DFT results

When Ra₂U₂O₇ (space group Imma) is calculated with r2SCAN+U, the cell volume V (Z = 4) is 792.4 Å³.
We ran PET-MAD-S 1.6 (machine-learned potential) on Zn₂ZrO₄ (space group Fd3̄m) and found that its unit-cell volume is 652.5 Å³ and its number of formula units Z is 8.
We ran SevenNet-0 (machine-learned potential) on Ni₄Se (space group P4̄2₁c) and found that its cell volume (Z = 2) is 123.5 Å³.
When MgBe₂H₆ (space group C2) is calculated with r²SCAN, the unit cell volume (18 atoms) is 168.8 Å³ and the volume per atom is 9.380 Å³.